Task: estimate the r2SCAN result for cubic ZrRuRhGa intermetallic (No. 216).
Answer: volume-normalised absorption cross-section of a small spherical particle in water over 400–700 nm 9.2 μm²/μm³ and volume-normalised absorption cross-section of a small spherical particle in water over 700–1350 nm 3.4 μm²/μm³

Task: estimate the r2SCAN result for monoclinic Sc₆GeAs₅ (No. 12).
Answer: volume-normalised absorption cross-section of a small spherical particle in water over 400–700 nm 14 μm²/μm³ and volume-normalised absorption cross-section of a small spherical particle in water over 700–1350 nm 8.1 μm²/μm³

Task: estimate the r2SCAN result for orthorhombic Ti₄GeN₂ (No. 63).
Answer: volume-normalised absorption cross-section of a small spherical particle in water over 400–700 nm 17 μm²/μm³ and volume-normalised absorption cross-section of a small spherical particle in water over 700–1350 nm 5.1 μm²/μm³

Q: What does r²SCAN+rVV10 give for Sr3Pd2Sb4 (C2/m)?
A: The volume-normalised absorption cross-section of a small spherical particle in water over 400–700 nm is 18 μm²/μm³ and the volume-normalised absorption cross-section of a small spherical particle in water over 700–1350 nm is 6.3 μm²/μm³.

Task: estimate the r2SCAN result for hexagonal SrPtIn intermetallic (No. 189).
Answer: volume-normalised absorption cross-section of a small spherical particle in water over 400–700 nm 23 μm²/μm³ and volume-normalised absorption cross-section of a small spherical particle in water over 700–1350 nm 6.7 μm²/μm³

Task: estimate the r2SCAN result for monoclinic La₃Ag₂Sn₄ intermetallic (No. 12).
Answer: volume-normalised absorption cross-section of a small spherical particle in water over 400–700 nm 13 μm²/μm³ and volume-normalised absorption cross-section of a small spherical particle in water over 700–1350 nm 5.4 μm²/μm³

Q: What does r2SCAN give for Pd8ZnAl2 (C2/m)?
A: The volume-normalised absorption cross-section of a small spherical particle in water over 400–700 nm is 20 μm²/μm³ and the volume-normalised absorption cross-section of a small spherical particle in water over 700–1350 nm is 5.0 μm²/μm³.

Q: What does r2SCAN give for orthorhombic La₂Rh₄Zn₃ intermetallic (No. 64)?
A: The volume-normalised absorption cross-section of a small spherical particle in water over 400–700 nm is 13 μm²/μm³ and the volume-normalised absorption cross-section of a small spherical particle in water over 700–1350 nm is 4.2 μm²/μm³.

Q: What does r2SCAN give for Sr3Cu4Zn4 (Immm)?
A: The volume-normalised absorption cross-section of a small spherical particle in water over 400–700 nm is 29 μm²/μm³ and the volume-normalised absorption cross-section of a small spherical particle in water over 700–1350 nm is 4.1 μm²/μm³.

Q: What does r2SCAN give for orthorhombic SrMgAu₂ intermetallic (No. 62)?
A: The volume-normalised absorption cross-section of a small spherical particle in water over 400–700 nm is 29 μm²/μm³ and the volume-normalised absorption cross-section of a small spherical particle in water over 700–1350 nm is 5.1 μm²/μm³.

Task: estimate the r2SCAN result for tetragonal LaY₂ZrO (lanthanum yttrium zirconium oxide) (No. 123).
Answer: volume-normalised absorption cross-section of a small spherical particle in water over 400–700 nm 20 μm²/μm³ and volume-normalised absorption cross-section of a small spherical particle in water over 700–1350 nm 5.0 μm²/μm³

Task: estimate the r2SCAN result for tetragonal Ni₅AuGa₄ intermetallic (No. 123).
Answer: volume-normalised absorption cross-section of a small spherical particle in water over 400–700 nm 26 μm²/μm³ and volume-normalised absorption cross-section of a small spherical particle in water over 700–1350 nm 5.8 μm²/μm³

Q: What does r2SCAN give for La2Y2Rh3 (I213)?
A: The volume-normalised absorption cross-section of a small spherical particle in water over 400–700 nm is 12 μm²/μm³ and the volume-normalised absorption cross-section of a small spherical particle in water over 700–1350 nm is 4.8 μm²/μm³.

Q: What does r2SCAN give for tetragonal PtIn₄Ga intermetallic (No. 141)?
A: The volume-normalised absorption cross-section of a small spherical particle in water over 400–700 nm is 9.2 μm²/μm³ and the volume-normalised absorption cross-section of a small spherical particle in water over 700–1350 nm is 4.4 μm²/μm³.

Q: What does r2SCAN give for tetragonal Ga₂Sc₆CO (No. 123)?
A: The volume-normalised absorption cross-section of a small spherical particle in water over 400–700 nm is 14 μm²/μm³ and the volume-normalised absorption cross-section of a small spherical particle in water over 700–1350 nm is 2.8 μm²/μm³.

Task: estimate the r2SCAN result for Rh3IrB3 (R-3).
Answer: volume-normalised absorption cross-section of a small spherical particle in water over 400–700 nm 15 μm²/μm³ and volume-normalised absorption cross-section of a small spherical particle in water over 700–1350 nm 5.9 μm²/μm³